Li4CTe6O [#189] by SevenNet-0 (machine-learned potential) => conventional cell volume (Z = 1) 287.3 Å³